DFT results

tetragonal Pt$_{5}$InTe (P4/mmm) | r2SCAN meta-GGA | principal component of the electric field gradient at the indium site -1.11 ×10²¹ V/m² | quadrupole asymmetry parameter for indium 0.00 | absolute value of the nuclear quadrupole coupling constant of indium 20.7 MHz | highest pure quadrupole resonance frequency of indium 3.45 MHz | quadrupole asymmetry parameter for tellurium 0.00
tetragonal LiTl$_{2}$AgS$_{4}$ (I$\bar{4}$) | r2SCAN+rVV10 | principal component of the electric field gradient at the sulfur site -11.1 ×10²¹ V/m² | quadrupole asymmetry parameter for sulfur 0.65 | absolute value of the nuclear quadrupole coupling constant of sulfur 18.6 MHz | highest pure quadrupole resonance frequency of sulfur 9.94 MHz
rhombohedral La$_{2}$(CN$_{2}$)$_{3}$ (R$\bar{3}$c) | r2SCAN meta-GGA | principal component of the electric field gradient at the lanthanum site 2.40 ×10²¹ V/m² | quadrupole asymmetry parameter for lanthanum 0.00 | absolute value of the nuclear quadrupole coupling constant of lanthanum 12.0 MHz | highest pure quadrupole resonance frequency of lanthanum 2.56 MHz | principal component of the electric field gradient at the carbon site -4.07 ×10²¹ V/m² | quadrupole asymmetry parameter for carbon 0.07
rhombohedral YMgPd$_{4}$Ga$_{2}$ (R$\bar{3}$m) | r2SCAN meta-GGA | principal component of the electric field gradient at the yttrium site -5.01 ×10²¹ V/m² | quadrupole asymmetry parameter for yttrium 0.00 | principal component of the electric field gradient at the magnesium site -0.42 ×10²¹ V/m² | quadrupole asymmetry parameter for magnesium 0.00 | absolute value of the nuclear quadrupole coupling constant of magnesium 2.01 MHz | highest pure quadrupole resonance frequency of magnesium 0.604 MHz
rhombohedral Na$_{2}$IrTeO$_{6}$ (R3) | r2SCAN meta-GGA | principal component of the electric field gradient at the tellurium site 7.82 ×10²¹ V/m² | quadrupole asymmetry parameter for tellurium 0.27
tetragonal MgHg$_{2}$CdTe$_{4}$ (I$\bar{4}$2m) | r2SCAN+rVV10 | principal component of the electric field gradient at the magnesium site 0.066 ×10²¹ V/m² | quadrupole asymmetry parameter for magnesium 0.00 | absolute value of the nuclear quadrupole coupling constant of magnesium 0.315 MHz | highest pure quadrupole resonance frequency of magnesium 0.095 MHz | principal component of the electric field gradient at the cadmium site 0.80 ×10²¹ V/m² | quadrupole asymmetry parameter for cadmium 0.00
tetragonal ScTi$_{3}$Co$_{4}$ (P4/mmm) | r2SCAN meta-GGA | principal component of the electric field gradient at the scandium site 0.03 ×10²¹ V/m² | principal component of the electric field gradient at the cobalt site 0.45 ×10²¹ V/m² | quadrupole asymmetry parameter for cobalt 0.71 | absolute value of the nuclear quadrupole coupling constant of cobalt 4.57 MHz | highest pure quadrupole resonance frequency of cobalt 0.927 MHz
orthorhombic Pd$_{8}$CuGa$_{2}$ (Immm) | r2SCAN meta-GGA | principal component of the electric field gradient at the copper site 1.63 ×10²¹ V/m² | quadrupole asymmetry parameter for copper 0.15 | absolute value of the nuclear quadrupole coupling constant of copper 8.69 MHz | highest pure quadrupole resonance frequency of copper 4.36 MHz | principal component of the electric field gradient at the gallium site -1.16 ×10²¹ V/m² | quadrupole asymmetry parameter for gallium 0.76
orthorhombic GdPoI (Pmmn) | r2SCAN+rVV10 | principal component of the electric field gradient at the gadolinium site 4.77 ×10²¹ V/m² | quadrupole asymmetry parameter for gadolinium 0.05 | absolute value of the nuclear quadrupole coupling constant of gadolinium 146 MHz | highest pure quadrupole resonance frequency of gadolinium 73.2 MHz | principal component of the electric field gradient at the polonium site 5.38 ×10²¹ V/m² | quadrupole asymmetry parameter for polonium 0.71
tetragonal Ti$_{9}$In$_{2}$Ga (P4/mmm) | r2SCAN meta-GGA | principal component of the electric field gradient at the indium site 0.08 ×10²¹ V/m² | quadrupole asymmetry parameter for indium 0.00 | absolute value of the nuclear quadrupole coupling constant of indium 1.51 MHz | highest pure quadrupole resonance frequency of indium 0.251 MHz | principal component of the electric field gradient at the gallium site -0.35 ×10²¹ V/m² | quadrupole asymmetry parameter for gallium 0.00
trigonal ZrTiSbP (P$\bar{3}$m1) | r2SCAN meta-GGA | principal component of the electric field gradient at the zirconium site -1.29 ×10²¹ V/m² | quadrupole asymmetry parameter for zirconium 0.00 | absolute value of the nuclear quadrupole coupling constant of zirconium 5.48 MHz | highest pure quadrupole resonance frequency of zirconium 1.64 MHz | principal component of the electric field gradient at the titanium site -1.01 ×10²¹ V/m² | quadrupole asymmetry parameter for titanium 0.00
monoclinic K$_{2}$LiIn$_{3}$I$_{6}$ (C2/m) | r2SCAN+rVV10 | principal component of the electric field gradient at the potassium site 0.36 ×10²¹ V/m² | quadrupole asymmetry parameter for potassium 0.94 | absolute value of the nuclear quadrupole coupling constant of potassium 0.520 MHz | highest pure quadrupole resonance frequency of potassium 0.296 MHz | principal component of the electric field gradient at the lithium site 0.058 ×10²¹ V/m² | quadrupole asymmetry parameter for lithium 0.13
orthorhombic Ni$_{3}$Ir$_{3}$Ga$_{2}$ (Pmmm) | r2SCAN meta-GGA | principal component of the electric field gradient at the gallium site -3.26 ×10²¹ V/m² | quadrupole asymmetry parameter for gallium 0.09 | absolute value of the nuclear quadrupole coupling constant of gallium 13.5 MHz | highest pure quadrupole resonance frequency of gallium 6.74 MHz
BaPbBr2F2 (P4mm) | r2SCAN meta-GGA | principal component of the electric field gradient at the barium site 2.04 ×10²¹ V/m² | quadrupole asymmetry parameter for barium 0.00 | absolute value of the nuclear quadrupole coupling constant of barium 11.6 MHz | highest pure quadrupole resonance frequency of barium 5.81 MHz | principal component of the electric field gradient at the lead site 6.09 ×10²¹ V/m² | quadrupole asymmetry parameter for lead 0.00
hexagonal La$_{3}$Mg$_{3}$Pd$_{2}$Au (P$\bar{6}$2m) | r2SCAN meta-GGA | principal component of the electric field gradient at the lanthanum site 3.80 ×10²¹ V/m² | quadrupole asymmetry parameter for lanthanum 0.68 | absolute value of the nuclear quadrupole coupling constant of lanthanum 18.9 MHz | highest pure quadrupole resonance frequency of lanthanum 3.86 MHz | principal component of the electric field gradient at the magnesium site 0.61 ×10²¹ V/m² | quadrupole asymmetry parameter for magnesium 0.52
monoclinic Sr$_{2}$SiTe$_{2}$Se$_{2}$ (P2$_{1}$/m) | r2SCAN+rVV10 | principal component of the electric field gradient at the silicon site 0.57 ×10²¹ V/m² | quadrupole asymmetry parameter for silicon 0.01 | principal component of the electric field gradient at the selenium site 24.3 ×10²¹ V/m² | quadrupole asymmetry parameter for selenium 0.06
tetragonal CsAgCl$_{2}$ | r2SCAN+rVV10 | principal component of the electric field gradient at the cesium site -0.59 ×10²¹ V/m² | quadrupole asymmetry parameter for cesium 0.00 | absolute value of the nuclear quadrupole coupling constant of cesium 0.049 MHz | highest pure quadrupole resonance frequency of cesium 0.011 MHz | principal component of the electric field gradient at the silver site -2.55 ×10²¹ V/m² | quadrupole asymmetry parameter for silver 0.00
orthorhombic Hg·NH$_{3}$ (Aem2) | r2SCAN+rVV10 | principal component of the electric field gradient at the nitrogen site -7.20 ×10²¹ V/m² | quadrupole asymmetry parameter for nitrogen 0.10 | absolute value of the nuclear quadrupole coupling constant of nitrogen 3.56 MHz | highest pure quadrupole resonance frequency of nitrogen 2.76 MHz
tetragonal USnN (P4/nmm) | r2SCAN meta-GGA | principal component of the electric field gradient at the tin site -16.9 ×10²¹ V/m² | quadrupole asymmetry parameter for tin 0.00 | principal component of the electric field gradient at the nitrogen site 0.41 ×10²¹ V/m² | quadrupole asymmetry parameter for nitrogen 0.00 | absolute value of the nuclear quadrupole coupling constant of nitrogen 0.203 MHz | highest pure quadrupole resonance frequency of nitrogen 0.152 MHz
rhombohedral Sr$_{2}$BN$_{2}$Br (R$\bar{3}$m) | r2SCAN meta-GGA | principal component of the electric field gradient at the strontium site 9.76 ×10²¹ V/m² | quadrupole asymmetry parameter for strontium 0.00 | absolute value of the nuclear quadrupole coupling constant of strontium 72.0 MHz | highest pure quadrupole resonance frequency of strontium 12.0 MHz | principal component of the electric field gradient at the boron site -3.55 ×10²¹ V/m² | quadrupole asymmetry parameter for boron 0.00
tetragonal ScZrCoRu (P4mm) | r2SCAN meta-GGA | principal component of the electric field gradient at the scandium site 0.01 ×10²¹ V/m² | principal component of the electric field gradient at the zirconium site 1.19 ×10²¹ V/m² | quadrupole asymmetry parameter for zirconium 0.00 | absolute value of the nuclear quadrupole coupling constant of zirconium 5.08 MHz | highest pure quadrupole resonance frequency of zirconium 1.52 MHz | principal component of the electric field gradient at the cobalt site -1.65 ×10²¹ V/m²
orthorhombic La$_{2}$Zn$_{2}$Sn (Cmmm) | r2SCAN meta-GGA | principal component of the electric field gradient at the lanthanum site 15.5 ×10²¹ V/m² | quadrupole asymmetry parameter for lanthanum 0.08 | absolute value of the nuclear quadrupole coupling constant of lanthanum 77.2 MHz | highest pure quadrupole resonance frequency of lanthanum 16.5 MHz | principal component of the electric field gradient at the zinc site -3.75 ×10²¹ V/m² | quadrupole asymmetry parameter for zinc 0.81
tetragonal CaTlH (P4/nmm) | r2SCAN meta-GGA | principal component of the electric field gradient at the hydrogen site -0.08 ×10²¹ V/m² | quadrupole asymmetry parameter for hydrogen 0.00 | absolute value of the nuclear quadrupole coupling constant of hydrogen 0.0053 MHz | highest pure quadrupole resonance frequency of hydrogen 0.004 MHz
orthorhombic Ba$_{2}$ZnN (Pnma) | r2SCAN+rVV10 | principal component of the electric field gradient at the zinc site -16.0 ×10²¹ V/m² | quadrupole asymmetry parameter for zinc 0.00 | absolute value of the nuclear quadrupole coupling constant of zinc 47.2 MHz | highest pure quadrupole resonance frequency of zinc 14.2 MHz | principal component of the electric field gradient at the nitrogen site -1.38 ×10²¹ V/m² | quadrupole asymmetry parameter for nitrogen 0.93